HSE06 + spin-orbit coupling gives the Ca-In compound CaIn2 (P63/mmc, #194) a ni(300 K) of 4.2e+20 per cm³, a ni(600 K) of 4.4e+20 per cm³ and a ni(900 K) of 4.8e+20 per cm³.

r2SCAN+rVV10 gives the tetragonal MnGa(110)/cubic LaAlO3(100) interface (remark: this method failed a lab check: work of separation) a work of separation of 1.57 J/m^2.